MgCl2 (space group Pnma)
functional: DFT (PBE)
net moment per formula unit: 0.00 μB

BeCd$_{2}$Te$_{3}$ (space group No. 36)
functional: r²SCAN+rVV10
magnetic moment: 0.00 μB/formula unit

CoTa2O7 (space group P-1)
functional: HSE06+D3
total spin moment per formula unit: 0.00 μB

WLi$_{4}$O$_{5}$ (space group No. 87)
functional: HSE06 hybrid DFT
net moment: 0.00 μB/formula unit

YLiNa$_{2}$F$_{6}$ (space group No. 14)
functional: r2SCAN meta-GGA
total spin moment per formula unit: 0.00 μB

Ni$_{7}$PdPtFe$_{3}$ (space group No. 47)
functional: AM05
remark: another spin order may be lower
magnetic moment: 13.84 μB per formula unit

CaAg4MgO4 (space group P21)
functional: r2SCAN meta-GGA
total spin moment per formula unit: 0.00 μB

CsSr7Cu4(AsO4)7(SO4) (space group Pm)
functional: r²SCAN+U
total magnetic moment per formula unit: 0.00 μB

PbSiO$_{4}$ (space group No. 141)
functional: r²SCAN+rVV10
total magnetic moment per formula unit: 0.00 μB

Li3CaMnN3 (space group R-3)
functional: HSE06 hybrid DFT
net magnetic moment: 0.00 μB per formula unit

V$_{2}$MgSi$_{21}$O$_{48}$ (space group No. 5)
functional: r²SCAN+rVV10
total spin moment per formula unit: 0.00 μB

KBrF$_{6}$ (space group No. 166)
functional: PBE0
magnetic moment: 0.00 μB per formula unit

AlAgMg$_{2}$ (space group No. 225)
functional: r2SCAN meta-GGA
net magnetic moment: 0.00 μB per formula unit

AlW$_{2}$B$_{4}$ (space group No. 71)
functional: r2SCAN meta-GGA
magnetic moment per formula unit: 0.00 μB

Fe$_{6}$AsP$_{2}$ (space group No. 174)
functional: revPBE
remark: another spin order may be lower
total spin moment: 9.23 μB per formula unit

rock-salt CrN (space group Fm-3m)
functional: DFT-LDA
remark: not the ground state
total magnetic moment: 1.23 μB per formula unit

Ge3 Ni3 Sm1 (space group I4/mmm, no. 139)
functional: r2SCAN meta-GGA
remark: 4f moments left out
total spin moment: 0.00 μB/formula unit

VH2BO5 (space group P-1)
functional: r2SCAN meta-GGA
net magnetic moment per f.u.: 0.00 μB

Al$_{3}$RuSc$_{4}$ (space group No. 229)
functional: r2SCAN meta-GGA
net magnetic moment: 0.00 μB per formula unit

HgI$_{2}$ (space group No. 164)
functional: r²SCAN+D4
net magnetic moment: 0.00 μB per formula unit

Pt$_{3}$VS$_{3}$Se$_{5}$ (space group No. 156)
functional: MS0
remark: another spin order may be lower
net magnetic moment: 1.22 μB per formula unit

AlAsO$_{4}$ (space group No. 65)
functional: r2SCAN meta-GGA
magnetic moment per formula unit: 0.00 μB

ZrMo3S5Te3 (space group P3m1)
functional: r²SCAN+D3(BJ)
remark: another spin order may be lower
magnetic moment per formula unit: 0.81 μB

CsLi4Cl5 (space group Amm2)
functional: DFT (PBE)
net moment: 0.00 μB/formula unit

Bi$_{3}$Zr$_{5}$S (space group No. 193)
functional: r2SCAN meta-GGA
total spin moment: 0.00 μB per formula unit

AgTa2Te4 (space group C2/m)
functional: r²SCAN+rVV10
net magnetic moment: 0.00 μB/formula unit

B2 TcTi
functional: r2SCAN meta-GGA
total spin moment: 0.00 μB per formula unit

Fe$_{2}$Mn$_{2}$N (space group No. 123)
functional: r2SCAN meta-GGA
magnetic moment per formula unit: 12.37 μB

PtCd$_{7}$Cu$_{16}$Si$_{8}$Te$_{8}$S$_{24}$ (space group No. 8)
functional: r²SCANh
magnetic moment per formula unit: 0.00 μB

Sn$_{3}$MgBa$_{3}$ (space group No. 59)
functional: r2SCAN meta-GGA
total magnetic moment: 0.00 μB per formula unit

InBi$_{3}$Se$_{6}$ (space group No. 11)
functional: r²SCAN+rVV10
total magnetic moment: 0.00 μB/formula unit

NpLiICl$_{4}$ (space group No. 12)
functional: r²SCAN+U
net moment per formula unit: 0.00 μB